First-principles data

r²SCAN with HSE06 band edges run on sodium orthoplumbate (Na4PbO4) in #2, magnesium-for-sodium substitution (Mg_Na), atomic position 2i: 0.25, 0.75, 0.99 (remark: further charges may be stable) finished: transition level above valence band (+1/-1) = 2.68 eV, transition level below conduction band (+1/-1) = 0.14 eV
HSE06 hybrid DFT run on a-AlN, oxygen-for-nitrogen substitution (O_N), averaged over sites (remark: this method failed its lab check in oxides; a learned potential made the glass; the carrier often lies away from the defect) finished: transition level above valence band (+1/0) = 2.94 eV, transition level below conduction band (+1/0) = 0.57 eV, transition level above valence band (0/-1) = 2.82 eV, transition level below conduction band (0/-1) = 0.70 eV, transition level above valence band (+1/-1) = 2.88 eV, transition level below conduction band (+1/-1) = 0.64 eV
r²SCAN with HSE06 band edges run on Ag10Si4O13 in #2, strontium-for-silver substitution (Sr_Ag), atomic position 2i: 0.21, 0.17, 0.56 finished: transition level above valence band (+1/0) = 1.58 eV, transition level below conduction band (+1/0) = 0.05 eV
HSE06 hybrid DFT run on amorphous TiO2, interstitial O, mean over sites (remark: this method failed its lab check; a learned potential made the glass) finished: transition level above valence band (0/-2) = 2.22 eV, transition level below conduction band (0/-2) = 2.03 eV
HSE06 hybrid DFT run on hexagonal lanthanum(III) oxide in #164, yttrium-for-lanthanum substitution next to a hydrogen interstitial (Y_La–H_i) finished: transition level above valence band (+1/-1) = 3.42 eV, transition level below conduction band (+1/-1) = 1.89 eV
DD-RSH-CAM run on K3BAs2 in #15, iron-for-potassium substitution (Fe_K), 8f lattice site located at 0.2, 0.45, 0.98 finished: transition level above valence band (+1/0) = 1.89 eV, transition level below conduction band (+1/0) = 0.91 eV
r²SCAN+rVV10 with HSE06 band edges run on potassium telluride (K2Te) in #225, hydrogen interstitial (H_i) finished: transition level above valence band (+1/-1) = 1.65 eV, transition level below conduction band (+1/-1) = 1.34 eV
r²SCAN with HSE06 band edges run on half-Heusler BiNiSc, hydrogen interstitial (H_i) (remark: further charges may be stable) finished: transition level above valence band (+1/-1) = 0.20 eV, transition level below conduction band (+1/-1) = 0.06 eV
HSE06 hybrid DFT run on a-SnO2, electrons trapped by the film itself, averaged over sites (remark: this method failed its lab check; a learned potential made the glass; only 1 of 6 sites gave a value) finished: transition level above valence band (0/-2) = 3.43 eV, transition level below conduction band (0/-2) = -1.13 eV
HSE06 hybrid DFT run on β-lithium orthotantalate, missing lithium atom (V_Li), 8f lattice site located at 0.19, 0.12, 0.89 (remark: further charges may be stable) finished: transition level above valence band (+1/-1) = 0.91 eV, transition level below conduction band (+1/-1) = 5.30 eV
DD-RSH-CAM run on m-lanthanum niobate, hydrogen interstitial (H_i) finished: transition level above valence band (+1/0) = 4.87 eV, transition level below conduction band (+1/0) = 1.72 eV, transition level above valence band (0/-1) = 4.99 eV, transition level below conduction band (0/-1) = 1.59 eV
r²SCAN with HSE06 band edges run on CuSi2P3 in Cc, C on P's site, site 4a at 0.12 0.25 0.88 finished: transition level above valence band (0/-1) = 0.05 eV, transition level below conduction band (0/-1) = 0.93 eV
HSE06 hybrid DFT run on Ba6SnNb4O18 in R-3m, Sn on Nb's site, site 6c at 0 0 0.28 (remark: further charges may be stable) finished: transition level above valence band (+1/0) = 0.30 eV, transition level below conduction band (+1/0) = 4.47 eV, transition level above valence band (0/-1) = 0.54 eV, transition level below conduction band (0/-1) = 4.22 eV
HSE06 hybrid DFT run on a-Y2O3, fluorine interstitial (F_i), averaged over sites (remark: this method failed its lab check; a learned potential made the glass; the carrier often lies away from the defect) finished: transition level above valence band (0/-1) = 1.02 eV, transition level below conduction band (0/-1) = 4.17 eV
DD-RSH-CAM run on K2TeO3 in P-3, O vacancy finished: transition level above valence band (+2/+1) = 3.17 eV, transition level below conduction band (+2/+1) = 3.63 eV, transition level above valence band (+1/0) = 3.17 eV, transition level below conduction band (+1/0) = 3.62 eV, transition level above valence band (0/-1) = 6.10 eV, transition level below conduction band (0/-1) = 0.70 eV
r²SCAN with HSE06 band edges run on RuAsSe in P21, Ru vacancy, site 2a at 0.22 0.5 0.96 (remark: further charges may be stable) finished: transition level above valence band (0/-1) = 0.83 eV, transition level below conduction band (0/-1) = 0.86 eV, transition level above valence band (-1/-2) = 0.95 eV, transition level below conduction band (-1/-2) = 0.74 eV
HSE06 hybrid DFT run on strontium titanium oxide (SrTiO3) in #167, hydrogen interstitial (H_i) (remark: By its imaginary polar vibration the perfect crystal would distort at 0 K, and these numbers are for the undistorted form) finished: transition level above valence band (+1/0) = 3.40 eV, transition level below conduction band (+1/0) = 0.00 eV
HSE06 hybrid DFT run on YTbRb2O4 in #164, terbium on the rubidium site (Tb_Rb) (remark: 4f levels left out) finished: transition level above valence band (+2/+1) = 4.29 eV, transition level below conduction band (+2/+1) = 1.02 eV, transition level above valence band (+1/0) = 4.72 eV, transition level below conduction band (+1/0) = 0.58 eV, transition level above valence band (0/-1) = 5.02 eV, transition level below conduction band (0/-1) = 0.28 eV
r²SCAN+rVV10 with HSE06 band edges run on DyTlSe2 in #166, nitrogen-for-selenium substitution (N_Se) (remark: 4f levels left out) finished: transition level above valence band (0/-1) = 0.01 eV, transition level below conduction band (0/-1) = 1.69 eV
r²SCAN with HSE06 band edges run on WSrBa2O6 in #148, lithium-for-strontium substitution (Li_Sr) finished: transition level above valence band (+1/-1) = 1.20 eV, transition level below conduction band (+1/-1) = 3.24 eV
HSE06 hybrid DFT run on In2Sr2O5 in #12, strontium on the indium site (Sr_In) (remark: further charges may be stable) finished: transition level above valence band (0/-1) = 0.87 eV, transition level below conduction band (0/-1) = 2.16 eV
HSE06 hybrid DFT run on amorphous La2Hf2O7, C on O's site, mean over sites (remark: this method failed its lab check; a learned potential made the glass) finished: transition level above valence band (+1/-2) = 3.46 eV, transition level below conduction band (+1/-2) = 1.87 eV
HSE06 hybrid DFT run on monoclinic HfO2 in P21/c, Sc on Hf's site next to Sc on Hf's site finished: transition level above valence band (0/-2) = 1.25 eV, transition level below conduction band (0/-2) = 4.43 eV
HSE06 hybrid DFT run on sodalite-type Mg4P6N12S, nitrogen on the sulfur site (N_S) finished: transition level above valence band (0/-1) = 1.82 eV, transition level below conduction band (0/-1) = 4.53 eV
HSE06 hybrid DFT run on GeSb4S7 in #11, germanium on the antimony site (Ge_Sb), 2e site (0.85, 0.25, 0.45) (remark: further charges may be stable) finished: transition level above valence band (+1/-1) = 0.24 eV, transition level below conduction band (+1/-1) = 1.39 eV
HSE06 hybrid DFT run on Ga2CaAs2 in #194, tellurium-for-arsenic substitution (Te_As) finished: transition level above valence band (+1/0) = 0.47 eV, transition level below conduction band (+1/0) = 0.01 eV
DD-RSH-CAM run on Ga4LaNaS8 in #70, zirconium-for-lanthanum substitution (Zr_La), site at 0.12 0.12 0.12, multiplicity 8, Wyckoff letter a finished: transition level above valence band (+1/0) = 2.33 eV, transition level below conduction band (+1/0) = 1.51 eV
r²SCAN with HSE06 band edges run on LiSi2N3 in #36, interstitial silicon (Si_i) finished: transition level above valence band (+3/+2) = 2.35 eV, transition level below conduction band (+3/+2) = 4.15 eV, transition level above valence band (+2/+1) = 3.06 eV, transition level below conduction band (+2/+1) = 3.45 eV
DD-RSH-CAM run on Ga2Ag2Te3Se in #5, missing tellurium atom (V_Te), site at 0 0.71 0, multiplicity 2, Wyckoff letter a finished: transition level above valence band (+2/0) = 0.45 eV, transition level below conduction band (+2/0) = 1.12 eV, transition level above valence band (0/-1) = 0.99 eV, transition level below conduction band (0/-1) = 0.58 eV, transition level above valence band (-1/-2) = 1.17 eV, transition level below conduction band (-1/-2) = 0.41 eV
r²SCAN+rVV10 with HSE06 band edges run on Ga4GeSb2Te in #121, antimony on the tellurium site (Sb_Te) finished: transition level above valence band (0/-1) = 0.01 eV, transition level below conduction band (0/-1) = 0.90 eV
r2SCAN meta-GGA run on HZO (HfZrO4) in #7, silicon-for-hafnium substitution next to a strontium-for-hafnium substitution (Si_Hf–Sr_Hf), alloy in an ordered configuration (remark: the host may rearrange around Si_Hf–Sr_Hf(0)) finished: transition level above valence band (0/-2) = 0.79 eV
r²SCAN+rVV10 with HSE06 band edges run on Sb2TeSe2 in #160, tellurium on the antimony site (Te_Sb), site at 0 0 0, multiplicity 3, Wyckoff letter a finished: transition level above valence band (+1/0) = 0.64 eV, transition level below conduction band (+1/0) = 0.00 eV